Simulation summary

Calculations on ordered Sn₀.₅Si₀.₅O₂ [Cmmm, #65] with PBE yield a volume of the unit cell (12 atoms) of 122.7 Å³.
With PET-MAD-S 1.6 (machine-learned potential), we obtain for CsIF₆ [R3̄m, #166] a volume of the conventional unit cell (hexagonal axes, 24 atoms) of 472.8 Å³.
Calculations on Hf₂Sb [I4/mmm, #139] with PBEsol yield a unit cell volume (Z = 8) of 512.2 Å³ and a volume per atom of 21.34 Å³.
Calculations on La₃SiI₅ [P1̄, #2] with PET-OMAD-S (machine-learned potential) yield a unit cell volume of 703.4 Å³ and a number of atoms in the cell of 18.